crystal & symmetry & method & result \\
\hline
Sc3PbB & Pm-3m & DFT (r2SCAN) & average QTAIM charge of Sc 1.51 e; average QTAIM charge of Pb -2.03 e; average QTAIM charge of B -2.51 e \\
Pd6 Y1 Zr1 & P4/mmm & DFT (r2SCAN) & average QTAIM charge of Y 1.72 e; average QTAIM charge of Zr 1.81 e; average QTAIM charge of Pd -0.59 e \\
Ac1 Ba2 K1 S4 & P2/m & r2SCAN+rVV10 & average QTAIM charge of K 0.79 e; average QTAIM charge of Ba 1.46 e; average QTAIM charge of Ac 2.07 e; average QTAIM charge of S -1.44 e \\
Co2 Pd1 Zr8 & C2/m & DFT (r2SCAN) & average QTAIM charge of Zr 0.83 e; average QTAIM charge of Co -2.21 e; average QTAIM charge of Pd -2.21 e \\